a thermal average over PBEsol's bands (fitted to HSE06's, with spin-orbit coupling) gives hexagonal diamond Si [P6₃/mmc] (carriers: holes) a HSE06 hole conductivity mass m*_cond of 0.441 mₑ.